| compound | space group | method | remark | result |
|---|---|---|---|---|
| CrMn3Ga2 | P4mm | DFT (PBEsol) | - | unit-cell volume (6 atoms) 69.00 Å³; volume per atom 11.50 Å³ |
| MnSi | Pm-3m | PET-OMat-S (machine-learned potential) | - | unit cell volume (Z = 1) 22.08 Å³ |
| Nd3Co4Sn13 | Pm-3n | DFT (r2SCAN) | - | unit cell volume (40 atoms) 878.4 Å³ |
| CuHg3AlO5 | P2_1/c | r2SCAN+rVV10 | - | unit-cell volume (Z = 4) 523.6 Å³ |
| BaSrZnSe3 | Pnma | r2SCAN+rVV10 | - | conventional cell volume (24 atoms) 673.7 Å³ |
| Au6InSn | P-6m2 | DFT (PBEsol) | - | volume of the unit cell 146.0 Å³; number of formula units Z 1 |
| Ag3Pd | Pm-3m | MACE-MPA-0 (machine-learned potential) | - | unit cell volume (Z = 1) 68.96 Å³; volume per atom 17.24 Å³ |
| CoMoTeO6 | P2_12_12 | r2SCAN+U+rVV10 | - | unit cell volume (18 atoms) 231.1 Å³ |
| AgInTe2 | I-42d | DFT (PBE) | - | unit cell volume (Z = 4) 561.0 Å³ |
| Zr2Co2Sn | P4/mbm | DFT (PBEsol) | - | volume of the unit cell (10 atoms) 163.8 Å³; volume per atom 16.38 Å³ |
| MoCo2Rh | Cmcm | DFT (r2SCAN) | - | cell volume 199.8 Å³; number of atoms in the cell 16 |
| NdInTe2 | R-3m | r2SCAN+rVV10 | - | volume of the unit cell (hexagonal axes, Z = 3) 420.5 Å³; volume per atom 35.04 Å³ |
| LuZnAl | Imma | PET-OMAD-S (machine-learned potential) | - | volume of the conventional unit cell (Z = 4) 215.8 Å³ |
| Ge4Sn3C | Pm | hybrid DFT (HSE06) | - | volume of the unit cell (Z = 1) 190.2 Å³ |
| CaCdMn8As4 | P2/m | DFT (PBEsol) | doubtful: the cells may be in different spin or electronic states, so their differences needn't come from the stated change | unit-cell volume (Z = 1) 208.4 Å³ |
| Sr4MnTaO8 | Cmmm | r2SCAN+U | - | unit cell volume 397.3 Å³; number of formula units Z 2 |
| Lu4Y2MgNi2 | Immm | DFT (r2SCAN) | - | unit-cell volume (Z = 4) 871.9 Å³ |
| C10H10Br2Cu2N2 | P-1 | r2SCAN+rVV10 | - | unit cell volume 550.7 Å³; number of formula units Z 2 |
| Fe2CoAg | Pmmm | PET-OMat-S (machine-learned potential) | - | volume of the conventional unit cell (4 atoms) 53.06 Å³; volume per atom 13.27 Å³ |
| Ca3VO4 | I4/mmm | r2SCAN+U | - | cell volume (16 atoms) 204.0 Å³ |
| Pr2NCl | P63/mmc | vdW-DF3-opt2 | - | unit cell volume (Z = 2) 165.4 Å³ |
| MgZr | Pmmn | DFT (r2SCAN) | - | unit-cell volume (Z = 4) 184.2 Å³; volume per atom 23.02 Å³ |
| Fe4SnAs12 | Im-3 | DFT (r2SCAN) | - | cell volume V (34 atoms) 586.2 Å³ |
| CaSrRu2O6 | Fm-3m | DFT (PBEsol) | - | cell volume 469.6 Å³; number of atoms in the cell 40 |